DFT results

formula	space group	case	method	result
SrCuH3	Cmc21	-	r²SCAN	quadrupole coupling size (Cu) 5.14 MHz; highest NQR line (Cu) 2.72 MHz
Mg5VO6	C2/m	(010) surface, 9.0 Å film	GGA-PBEsol	largest spin moment on one atom 1.641 μB
MgFeO(BO3)	Pnma	-	r²SCAN+U	bulk over shear modulus 2.05; longitudinal sound speed 8.22 km/s; transverse sound speed 4.47 km/s; mean sound speed 4.98 km/s; Debye temperature 697 K; minimum lattice thermal conductivity 2.1 W/(m K)
M'-type LuTaO4	-	hydrogen interstitial defect	HSE	transition level above valence band (+1/-1) 4.19 eV; transition level below conduction band (+1/-1) 1.57 eV
FrSbO(OH)4	P-1	-	r²SCAN shifted to the HSE06 gap	refractive index at 589 nm (at 19° from a) 1.65; refractive index at 589 nm (nearly perpendicular to the ac plane) 1.66; refractive index at 589 nm (at 9° from c) 1.67
Bi2Se3	P21/m	(10-1) surface, ending in Se over Se and Bi, from the bulk band edges	HSE	surface electron affinity 4.34 eV
Rb6I2BrCl3	C2/m	-	r²SCAN	r2SCAN gap without the coupling 4.46 eV
LaMnCuC	P4/nmm	-	r²SCAN	field gradient Vzz (C) -0.19 ×10²¹ V/m²; field gradient's asymmetry (C) 0.00